Simulation summary

r²SCAN predicts that ThPtSb (space group F-43m) has a net moment of 0.00 μB/formula unit.
r2SCAN+U predicts that RbCuFeF7 (space group P2_1) has a magnetic moment per formula unit of 3.0 μB.
PBE+U predicts that FeV2O3F6 (space group C2) (remark: another spin order may be lower) has a magnetic moment of 4.00 μB per formula unit.
PBEsol gives Ti4NiAg (space group P4/mmm) a total spin moment per formula unit of 0.00 μB.
r2SCAN+rVV10 predicts that BaC4O4 (space group C2/m) has a total spin moment per formula unit of 0.00 μB.
r²SCAN gives Sr(N3)2 (space group I4/mmm) a net magnetic moment per f.u. of 0.00 Bohr magnetons.
r²SCAN predicts that Yb3Ge5 (space group P-62m) has a magnetic moment per formula unit of 0.00 μB.
HSE06+D3 predicts that Cu3AsTe4 (space group I-42m) has a total spin moment per formula unit of 0.00 μB.